Computed values

NiWO4 (No. 13), O 1s core level, reference: IrO2, in space group 136 / DFT (r2SCAN) / core-level-to-VBM binding energy difference: 528.83 eV / core-electron binding energy shift (ΔCEBE): -1.17 eV / ΔBE (initial-state contribution): -2.32 eV / final-state contribution to the core-level shift: 1.15 eV
monoclinic Cu2SiS3, Cu 2p core level, reference: copper, in space group 225 / DFT (r2SCAN) / core-level-to-VBM binding energy difference: 932.50 eV / core-electron binding energy shift (ΔCEBE): -0.20 eV / ΔBE (initial-state contribution): -1.22 eV / final-state contribution to the core-level shift: 1.02 eV
Zn2SiO4 (I-42d), Si 2p core level, reference: silicon, in space group 227 / DFT (r2SCAN) / core-level-to-VBM binding energy difference: 99.43 eV / core-electron binding energy shift (ΔCEBE): 0.64 eV / ΔBE (initial-state contribution): -1.47 eV / final-state contribution to the core-level shift: 2.11 eV
Sr2Ge3O8 (No. 12), Sr 3d core level, reference: strontium, in space group 225 / DFT (r2SCAN) / core-level-to-VBM binding energy difference: 130.88 eV / core-electron binding energy shift (ΔCEBE): -3.32 eV / ΔBE (initial-state contribution): -5.24 eV / final-state contribution to the core-level shift: 1.92 eV
MgCd2Se2S (No. 36), Se 3d core level, reference: 2H-NbSe2, in space group 194 / DFT (r2SCAN) / core-level-to-VBM binding energy difference: 52.82 eV / core-electron binding energy shift (ΔCEBE): -0.28 eV / ΔBE (initial-state contribution): -1.13 eV / final-state contribution to the core-level shift: 0.85 eV
M-Nb2O5 (No. 139), O 1s core level / hybrid DFT (HSE06) / core-level-to-VBM binding energy difference: 527.03 eV